Calculations on orthorhombic Cu2SnTe3 (Imm2) (temperature: 300 K) with r²SCAN+rVV10 yield a median mean free path of heat-carrying phonons of 120 nm, a median vg of heat-carrying phonons of 1.9 km s⁻¹ and a median τph (heat carriers) of 57 ps.

With r²SCAN, we obtain for BaSrBi2O6 (P21) (at 300 K) a median mean free path of heat-carrying phonons of 19 nm, a median vg of heat-carrying phonons of 2.4 km s⁻¹ and a median τph (heat carriers) of 7.2 ps.

With r²SCAN, we obtain for LiB13C2 (Imma) (at 600 K) a median mean free path of heat-carrying phonons of 13 nm, a median vg of heat-carrying phonons of 7.6 km s⁻¹ and a median τph (heat carriers) of 1.7 ps.

Calculations on RhSnSbO6 (P42nm) (at 300 K) with r²SCAN yield a median mean free path of heat-carrying phonons of 97 nm, a median vg of heat-carrying phonons of 3.7 km s⁻¹ and a median τph (heat carriers) of 23 ps.

With r²SCAN+U, we obtain for GaCrSbO6 (P42nm) (at 600 K) a median mean free path of heat-carrying phonons of 19 nm, a median vg of heat-carrying phonons of 3.9 km s⁻¹ and a median τph (heat carriers) of 4.0 ps.

Calculations on monoclinic La(CN2)F (P2_1/m) (temperature: 600 K) with r²SCAN yield a median mean free path of heat-carrying phonons of 8.1 nm, a median vg of heat-carrying phonons of 2.8 km s⁻¹ and a median τph (heat carriers) of 2.6 ps.

With r²SCAN, we obtain for orthorhombic Er(SeO3)Cl (Pnma) (temperature: 600 K) a median mean free path of heat-carrying phonons of 7.7 nm, a median vg of heat-carrying phonons of 2.2 km s⁻¹ and a median τph (heat carriers) of 3.0 ps.

Calculations on vacancy-ordered double perovskite Cs2PtCl6 (Fm-3m) (at 300 K) with r²SCAN+rVV10 yield a median mean free path of heat-carrying phonons of 14 nm, a median vg of heat-carrying phonons of 1.4 km s⁻¹ and a median τph (heat carriers) of 8.7 ps.

With r²SCAN, we obtain for spinel ZnIn2O4 (temperature: 300 K) a median mean free path of heat-carrying phonons of 120 nm, a median vg of heat-carrying phonons of 2.9 km s⁻¹ and a median τph (heat carriers) of 39 ps.

Calculations on Cd3AsI2Br (Pm) (at 300 K) with r²SCAN+rVV10 yield a median mean free path of heat-carrying phonons of 9.7 nm, a median vg of heat-carrying phonons of 1.0 km s⁻¹ and a median τph (heat carriers) of 9.0 ps.

Calculations on trigonal Pd2ZrO6 (P-31m) (temperature: 600 K) with r²SCAN yield a median mean free path of heat-carrying phonons of 30 nm, a median vg of heat-carrying phonons of 3.3 km s⁻¹ and a median τph (heat carriers) of 7.1 ps.

With r²SCAN, we obtain for monoclinic Gd2HfO5 (C2/c) (temperature: 600 K) a median mean free path of heat-carrying phonons of 1.7 nm, a median vg of heat-carrying phonons of 1.8 km s⁻¹ and a median τph (heat carriers) of 1.0 ps.

Calculations on rhombohedral Sr6ScCr(BO3)6 (R-3) (temperature: 600 K) with r²SCAN+U yield a median mean free path of heat-carrying phonons of 11 nm, a median vg of heat-carrying phonons of 3.2 km s⁻¹ and a median τph (heat carriers) of 3.3 ps.

With r²SCAN+U, we obtain for monoclinic Ag2MgMnO4 (P2/m) (temperature: 300 K) a median mean free path of heat-carrying phonons of 41 nm, a median vg of heat-carrying phonons of 4.0 km s⁻¹ and a median τph (heat carriers) of 12 ps.

Calculations on FePdSbO6 (P-31c) (at 300 K) with r²SCAN+U yield a median mean free path of heat-carrying phonons of 54 nm, a median vg of heat-carrying phonons of 3.4 km s⁻¹ and a median τph (heat carriers) of 12 ps.

Calculations on tetragonal AgGaSnSe4 (I-4) (temperature: 300 K) with r²SCAN+rVV10 yield a median mean free path of heat-carrying phonons of 62 nm, a median vg of heat-carrying phonons of 1.5 km s⁻¹ and a median τph (heat carriers) of 34 ps.